PBEsol predicts that orthorhombic Cd<sub>3</sub>Mg<sub>2</sub>STe<sub>4</sub> [Imm2, No. 44] has a unit cell volume of 634.9 Å³ and a number of formula units Z of 2.
PET-OMat-S (machine-learned potential) gives Sr2MgSb2 [Cmc21] a unit cell volume (20 atoms) of 694.0 Å³ and a volume per atom of 34.70 Å³.